r²SCAN predicts that orthorhombic La$_{2}$In$_{2}$Sn in Cmcm, no. 63 has a net magnetization of 0.031 T and a spin polarisation at the Fermi level of 11 %.
r²SCAN gives PdCuAl3 in P3m1 an absorption cross section per unit volume of a small sphere in water from 400 to 700 nm of 13 μm²/μm³ and an absorption cross section per unit volume of a small sphere in water from 700 to 1350 nm of 7.9 μm²/μm³.
MS1 gives a (100)-oriented surface of monoclinic CrP$_{2}$ (chromium diphosphide) in C2/m, no. 12 (film thickness 7.1 Å) (remark: doubtful: it includes the strain energy of another functional's geometry) a surface energy σ of 1.54 J m-2.
r²SCAN gives triclinic Eu$_{8}$In$_{3}$ in P-1, no. 2 a g(E$_{F}$) of 0.68 per eV per atom.
r²SCAN gives tetragonal W$_{3}$Si$_{4}$ (103) in I4/mmm, no. 139 an E$_{vac}$ − E$_{F}$ of 4.98 eV.
r2SCAN+rVV10 with HSE06 band edges predicts that ML MoSi$_{2}$N$_{4}$ on a Cu(100) electrode (remark: this method failed a lab check: a barrier's change between two contacts, against spectra) has a Schottky barrier height for electrons of 0.118 eV and a Schottky barrier height for holes of 2.259 eV.
PBEsol gives a neutral Mn vacancy (12-fold site) in Mn4C in Pm-3m (40-atom cell) (remark: doubtful) a near-Fermi-level density of states (DOS, window half-width ≈ 0.4 eV) of 0.893 states/eV per atom and a spin polarization near E$_{F}$ of -38.25 %.
r2SCAN+U predicts that La2CoCrO6 in P21/c has a phonon free energy F$_{ph}$(50 K) of 62 meV per atom, a phonon free energy F$_{ph}$(100 K) of 61 meV per atom, a phonon free energy F$_{ph}$(200 K) of 52 meV per atom, a phonon free energy F$_{ph}$(298 K) of 35 meV per atom, a phonon free energy F$_{ph}$(600 K) of -53 meV per atom and a phonon free energy F$_{ph}$(1000 K) of -225 meV per atom.